DFT results

Within r²SCAN, Mg5PdAl (No. 123) is found to have a cell volume of 141.8 Å³, a number of formula units Z of 1 and a volume per atom of 20.26 Å³. Sr2GeO3 (Pbcn) was studied in r²SCAN, where its cell volume (48 atoms) equals 803.0 Å³. Within PBE+D3(BJ), InAlAs2 (No. 216) is found to have a cell volume (64 atoms) of 1659 Å³. Within r²SCAN+SOC, TaPd2In (No. 123) is found to have a cell volume of 69.19 Å³ and a number of formula units Z of 1. Within r²SCAN, Sc2SnN (No. 194) is found to have a cell volume (8 atoms) of 135.4 Å³. Within AM05, GaNbO4 (No. 13) is found to have a cell volume (Z = 2) of 129.1 Å³. GaInSb2 (No. 12) was studied in SevenNet-0 (machine-learned potential), where its cell volume equals 210.2 Å³, its number of formula units Z equals 2 and its volume per atom equals 26.27 Å³. Rb4Sc15S21 (No. 8) was studied in r²SCAN+rVV10, where its cell volume (80 atoms) equals 1770 Å³. FeCo3 (P-6m2) was studied in MACE-MPA-0 (machine-learned potential), where its cell volume equals 45.26 Å³ and its number of atoms in the cell equals 4. Within r²SCAN, Ba3(O2)4 (No. 11) is found to have a cell volume (22 atoms) of 381.9 Å³. LaGa3 (No. 221) was studied in PBEsol, where its cell volume (4 atoms) equals 84.87 Å³. Within r²SCAN+rVV10, phoenicochroite (Pb2CrO5) is found to have a cell volume of 503.0 Å³, a number of atoms in the cell of 32 and a volume per atom of 15.72 Å³. CaCdOSe (P63mc) was studied in r²SCAN+D4, where its cell volume (Z = 2) equals 166.2 Å³. Within r²SCAN+rVV10, SrLaBiTe (No. 123) is found to have a cell volume of 146.4 Å³, a number of atoms in the cell of 4 and a volume per atom of 36.59 Å³. Within r²SCAN, Cs2TlAgF6 (No. 225) is found to have a cell volume of 768.4 Å³, a number of formula units Z of 4 and a volume per atom of 19.21 Å³. Within HSE06, SnNb2SbO7F (P21) is found to have a cell volume (24 atoms) of 342.7 Å³ and a volume per atom of 14.28 Å³.